rhombohedral TiZr3N4 (R-3m, no. 166) by r²SCAN => Drude plasma frequency 6.79 eV, root-mean-square Fermi velocity 7.66 ×10⁵ m/s, ρλ 8.70 ×10⁻¹⁶ Ω m², ω_p,min 6.71 eV, maximum Drude plasma frequency 6.94 eV, electrical resistivity times electron mean free path (ρ·λ) for transport along the best axis 8.65 ×10⁻¹⁶ Ω m²
tetragonal AlZr8 (I4/mmm, no. 139) by r²SCAN => Drude plasma frequency 3.02 eV, root-mean-square Fermi velocity 2.93 ×10⁵ m/s, ρλ 16.8 ×10⁻¹⁶ Ω m², ω_p,min 2.94 eV, maximum Drude plasma frequency 3.07 eV, electrical resistivity times electron mean free path (ρ·λ) for transport along the best axis 16.8 ×10⁻¹⁶ Ω m²
ScMgPd (Cmcm) by r²SCAN => Drude plasma frequency 4.50 eV, root-mean-square Fermi velocity 4.68 ×10⁵ m/s, ρλ 12.7 ×10⁻¹⁶ Ω m², ω_p,min 4.05 eV, maximum Drude plasma frequency 5.20 eV, electrical resistivity times electron mean free path (ρ·λ) for transport along the best axis 10.7 ×10⁻¹⁶ Ω m²
hexagonal cobaltous sulfide (P63/m, no. 176) by r²SCAN => Drude plasma frequency 1.74 eV, root-mean-square Fermi velocity 2.44 ×10⁵ m/s, ρλ 42.1 ×10⁻¹⁶ Ω m², ω_p,min 0.59 eV, maximum Drude plasma frequency 2.91 eV, electrical resistivity times electron mean free path (ρ·λ) for transport along the best axis 15.6 ×10⁻¹⁶ Ω m²
monoclinic Ag5AsS5 (C2/m, no. 12) by r²SCAN => Drude plasma frequency 3.57 eV, root-mean-square Fermi velocity 4.98 ×10⁵ m/s, ρλ 20.2 ×10⁻¹⁶ Ω m², ω_p,min 2.98 eV, maximum Drude plasma frequency 4.28 eV, electrical resistivity times electron mean free path (ρ·λ) for transport along the best axis 14.1 ×10⁻¹⁶ Ω m²
cubic Zr6PtBr15 (Im-3m, no. 229) by r2SCAN+rVV10 => Drude plasma frequency 1.13 eV, root-mean-square Fermi velocity 1.67 ×10⁵ m/s, ρλ 66.0 ×10⁻¹⁶ Ω m²
cubic InCuCoTi (F-43m, no. 216) by r²SCAN => Drude plasma frequency 2.02 eV, root-mean-square Fermi velocity 2.37 ×10⁵ m/s, ρλ 31.2 ×10⁻¹⁶ Ω m²
hexagonal RuWB4 (P-6m2, no. 187) by r²SCAN => Drude plasma frequency 5.10 eV, root-mean-square Fermi velocity 5.32 ×10⁵ m/s, ρλ 10.7 ×10⁻¹⁶ Ω m², ω_p,min 3.68 eV, maximum Drude plasma frequency 7.14 eV, electrical resistivity times electron mean free path (ρ·λ) for transport along the best axis 6.03 ×10⁻¹⁶ Ω m²
orthorhombic AlIn2Y3 (Cmmm, no. 65) by r²SCAN => Drude plasma frequency 3.62 eV, root-mean-square Fermi velocity 5.54 ×10⁵ m/s, ρλ 23.1 ×10⁻¹⁶ Ω m², ω_p,min 3.40 eV, maximum Drude plasma frequency 3.73 eV, electrical resistivity times electron mean free path (ρ·λ) for transport along the best axis 21.1 ×10⁻¹⁶ Ω m²
Ba3Ag9In2 (Immm) by r²SCAN => Drude plasma frequency 3.40 eV, root-mean-square Fermi velocity 4.88 ×10⁵ m/s, ρλ 22.7 ×10⁻¹⁶ Ω m², ω_p,min 3.20 eV, maximum Drude plasma frequency 3.66 eV, electrical resistivity times electron mean free path (ρ·λ) for transport along the best axis 20.7 ×10⁻¹⁶ Ω m²
Sr2Ir5Si4 (Fmmm) by r²SCAN => Drude plasma frequency 4.07 eV, root-mean-square Fermi velocity 5.30 ×10⁵ m/s, ρλ 18.2 ×10⁻¹⁶ Ω m², ω_p,min 2.08 eV, maximum Drude plasma frequency 6.00 eV, electrical resistivity times electron mean free path (ρ·λ) for transport along the best axis 9.86 ×10⁻¹⁶ Ω m²
AuBi2 (P-3m1) by r2SCAN+rVV10 => Drude plasma frequency 7.45 eV, root-mean-square Fermi velocity 11.4 ×10⁵ m/s, ρλ 10.6 ×10⁻¹⁶ Ω m², ω_p,min 6.63 eV, maximum Drude plasma frequency 7.84 eV, electrical resistivity times electron mean free path (ρ·λ) for transport along the best axis 9.81 ×10⁻¹⁶ Ω m²
orthorhombic Zn3NiLa (Cmcm, no. 63) by r²SCAN => Drude plasma frequency 4.27 eV, root-mean-square Fermi velocity 4.80 ×10⁵ m/s, ρλ 14.2 ×10⁻¹⁶ Ω m², ω_p,min 3.57 eV, maximum Drude plasma frequency 4.58 eV, electrical resistivity times electron mean free path (ρ·λ) for transport along the best axis 12.2 ×10⁻¹⁶ Ω m²
trigonal GaMn2Sr3O9 (P-3m1, no. 164) by r2SCAN+U => Drude plasma frequency 1.78 eV, root-mean-square Fermi velocity 2.53 ×10⁵ m/s, ρλ 41.7 ×10⁻¹⁶ Ω m², ω_p,min 1.72 eV, maximum Drude plasma frequency 1.81 eV, electrical resistivity times electron mean free path (ρ·λ) for transport along the best axis 40.6 ×10⁻¹⁶ Ω m²
Ti4Au2In5 (P2/m) by r²SCAN => Drude plasma frequency 2.02 eV, root-mean-square Fermi velocity 2.65 ×10⁵ m/s, ρλ 34.5 ×10⁻¹⁶ Ω m², ω_p,min 1.41 eV, maximum Drude plasma frequency 2.78 eV, electrical resistivity times electron mean free path (ρ·λ) for transport along the best axis 19.9 ×10⁻¹⁶ Ω m²
orthorhombic AuAg4F5 (Immm, no. 71) by r²SCAN => Drude plasma frequency 0.29 eV, root-mean-square Fermi velocity 1.01 ×10⁵ m/s, ρλ 634 ×10⁻¹⁶ Ω m², ω_p,min 0.29 eV, maximum Drude plasma frequency 0.30 eV, electrical resistivity times electron mean free path (ρ·λ) for transport along the best axis 607 ×10⁻¹⁶ Ω m²
orthorhombic Zn5PdZr6 (Immm, no. 71) by r²SCAN => Drude plasma frequency 1.89 eV, root-mean-square Fermi velocity 2.10 ×10⁵ m/s, ρλ 31.7 ×10⁻¹⁶ Ω m², ω_p,min 1.42 eV, maximum Drude plasma frequency 2.24 eV, electrical resistivity times electron mean free path (ρ·λ) for transport along the best axis 23.3 ×10⁻¹⁶ Ω m²
tetragonal ZnIr2Y3 (P4/mmm, no. 123) by r²SCAN => Drude plasma frequency 4.74 eV, root-mean-square Fermi velocity 5.77 ×10⁵ m/s, ρλ 13.6 ×10⁻¹⁶ Ω m², ω_p,min 3.69 eV, maximum Drude plasma frequency 5.18 eV, electrical resistivity times electron mean free path (ρ·λ) for transport along the best axis 11.3 ×10⁻¹⁶ Ω m²
tetragonal Cu5Ni4 (I4/mmm, no. 139) by r²SCAN => Drude plasma frequency 5.71 eV, root-mean-square Fermi velocity 4.05 ×10⁵ m/s, ρλ 7.97 ×10⁻¹⁶ Ω m², ω_p,min 5.60 eV, maximum Drude plasma frequency 5.76 eV, electrical resistivity times electron mean free path (ρ·λ) for transport along the best axis 7.66 ×10⁻¹⁶ Ω m²
tetragonal In3MoTi4 (P4/mmm, no. 123) by r²SCAN => Drude plasma frequency 2.56 eV, root-mean-square Fermi velocity 2.85 ×10⁵ m/s, ρλ 24.3 ×10⁻¹⁶ Ω m², ω_p,min 1.02 eV, maximum Drude plasma frequency 3.05 eV, electrical resistivity times electron mean free path (ρ·λ) for transport along the best axis 17.8 ×10⁻¹⁶ Ω m²
cubic Au2AgY (Fm-3m, no. 225) by r²SCAN => Drude plasma frequency 6.50 eV, root-mean-square Fermi velocity 8.01 ×10⁵ m/s, ρλ 10.2 ×10⁻¹⁶ Ω m²
cubic MnMoWTa (F-43m, no. 216) by r²SCAN => Drude plasma frequency 3.28 eV, root-mean-square Fermi velocity 4.22 ×10⁵ m/s, ρλ 21.4 ×10⁻¹⁶ Ω m²
Mg2PtAl6 (P-3m1) by r²SCAN => Drude plasma frequency 5.31 eV, root-mean-square Fermi velocity 7.50 ×10⁵ m/s, ρλ 14.0 ×10⁻¹⁶ Ω m², ω_p,min 4.42 eV, maximum Drude plasma frequency 5.71 eV, electrical resistivity times electron mean free path (ρ·λ) for transport along the best axis 12.4 ×10⁻¹⁶ Ω m²
Y8CP3Se4 (R-3m) by r²SCAN => Drude plasma frequency 3.82 eV, root-mean-square Fermi velocity 6.47 ×10⁵ m/s, ρλ 22.6 ×10⁻¹⁶ Ω m², ω_p,min 3.26 eV, maximum Drude plasma frequency 4.07 eV, electrical resistivity times electron mean free path (ρ·λ) for transport along the best axis 20.2 ×10⁻¹⁶ Ω m²
hexagonal MnLa6Te2 (P-62m, no. 189) by r2SCAN+rVV10 => Drude plasma frequency 1.90 eV, root-mean-square Fermi velocity 2.12 ×10⁵ m/s, ρλ 33.8 ×10⁻¹⁶ Ω m², ω_p,min 1.73 eV, maximum Drude plasma frequency 2.19 eV, electrical resistivity times electron mean free path (ρ·λ) for transport along the best axis 26.1 ×10⁻¹⁶ Ω m²
cubic RhCoZrHf (F-43m, no. 216) by r²SCAN => Drude plasma frequency 4.25 eV, root-mean-square Fermi velocity 4.21 ×10⁵ m/s, ρλ 12.3 ×10⁻¹⁶ Ω m², degree of spin polarization of the current 45 %
rhombohedral TaSeS (R3m, no. 160) by r2SCAN+rVV10 => Drude plasma frequency 2.24 eV, root-mean-square Fermi velocity 2.76 ×10⁵ m/s, ρλ 29.5 ×10⁻¹⁶ Ω m², ω_p,min 0.48 eV, maximum Drude plasma frequency 2.72 eV, electrical resistivity times electron mean free path (ρ·λ) for transport along the best axis 20.0 ×10⁻¹⁶ Ω m²
tetragonal IrRhTi4 (P4/mmm, no. 123) by r²SCAN => Drude plasma frequency 3.79 eV, root-mean-square Fermi velocity 4.72 ×10⁵ m/s, ρλ 16.2 ×10⁻¹⁶ Ω m², ω_p,min 3.08 eV, maximum Drude plasma frequency 4.09 eV, electrical resistivity times electron mean free path (ρ·λ) for transport along the best axis 13.9 ×10⁻¹⁶ Ω m²
hexagonal AlHf6P2 (P-62m, no. 189) by r²SCAN => Drude plasma frequency 2.42 eV, root-mean-square Fermi velocity 4.34 ×10⁵ m/s, ρλ 37.0 ×10⁻¹⁶ Ω m², ω_p,min 1.80 eV, maximum Drude plasma frequency 3.33 eV, electrical resistivity times electron mean free path (ρ·λ) for transport along the best axis 20.0 ×10⁻¹⁶ Ω m²
cubic AlGaRuCo (F-43m, no. 216) by r²SCAN => Drude plasma frequency 5.07 eV, root-mean-square Fermi velocity 6.90 ×10⁵ m/s, ρλ 13.5 ×10⁻¹⁶ Ω m²
tetragonal Pb2Mg2Ba (P4/nmm, no. 129) by r²SCAN => Drude plasma frequency 4.29 eV, root-mean-square Fermi velocity 10.1 ×10⁵ m/s, ρλ 30.8 ×10⁻¹⁶ Ω m², ω_p,min 0.74 eV, maximum Drude plasma frequency 5.22 eV, electrical resistivity times electron mean free path (ρ·λ) for transport along the best axis 21.0 ×10⁻¹⁶ Ω m²
orthorhombic Rh5CoTa6 (Immm, no. 71) by r²SCAN => Drude plasma frequency 5.70 eV, root-mean-square Fermi velocity 5.16 ×10⁵ m/s, ρλ 8.35 ×10⁻¹⁶ Ω m², ω_p,min 4.94 eV, maximum Drude plasma frequency 6.13 eV, electrical resistivity times electron mean free path (ρ·λ) for transport along the best axis 7.22 ×10⁻¹⁶ Ω m²